## β-cuprous iodide (P3̄m1)
HSE06+D3 results
formation energy from the elements: -0.26 eV atom⁻¹
experiment: CuI (marshite, F-43m): formation enthalpy = -67.8 kJ/mol, or -0.351 eV/atom (298 K)

## ilmenite-type CoMnO₃
r²SCAN+U results
G: 86 GPa
Young's modulus: 226 GPa

## ZrV₂N₂ (R3̄m)
DFT-PBE results
net magnetic moment μ: 0.00 μ_B/atom

## WAl₅ (P6₃22)
PET-OMAD-S (machine-learned potential) results
remark: without LO-TO splitting
highest phonon wavenumber at q = 0 (without LO–TO splitting): 393 cm-1

## Cs₂AgTeCl (P6̄m2)
DFT-r2SCAN results
calculated density: 4.47 g/cm^3
energy relative to the most stable decomposition products: 10 meV per atom
E_coh: 2.92 eV atom⁻¹

## K₂TlAg₃S₃ (Cmcm)
r²SCAN+rVV10 results
volume: 25.6 Å3/atom

## RbYSe₂ (R3̄m)
DFT-HSE06 results
calculated minimum direct energy gap: 3.62 eV

## Ni₂ZnAl (P4/mmm)
DFT-r2SCAN results
calculated density: 7.47 g/cm^3
energy relative to the most stable decomposition products: -2 meV per atom
E_coh: 4.06 eV atom⁻¹
density of states at the Fermi level: 0.48 per eV per atom

## BeB₂O₄ (I4̄2d)
DFT-r2SCAN results
formation energy from the elements: -2.58 eV atom⁻¹

## CdS2O7 (P-1)
DFT-r2SCAN results
compression modulus: 14 GPa

## NbAu₂ (P6/mmm), (0001) surface
DFT-r2SCAN results
vacuum work function: 4.42 eV

## Rh₂VGe (I4/mmm)
DFT-r2SCAN results
net magnetic moment μ: 0.00 μ_B/atom

## U3Ni20B6 (Fm-3m)
DFT-r2SCAN results
formation energy from the elements: -0.31 eV atom⁻¹

## La₃TlO (Pm3̄m)
PBEsol with the coupling to phonons results
linear specific heat coefficient: 9.48 mJ/(mol K²)

## RaZn₂ (P6/mmm)
DFT-r2SCAN results
calculated density: 6.56 g/cm^3
energy relative to the most stable decomposition products: 40 meV per atom
E_coh: 1.59 eV atom⁻¹
density of states at the Fermi level: 0.59 per eV per atom

## GeBrF₃ (I4mm)
DFT-HSE06 results
calculated band gap E_g: 2.79 eV